{"formula": "LiV3Fe2O8", "sg": "R3m, no. 160", "xc": "PBE+U", "max. atomic spin moment ms [μB]": 4.280}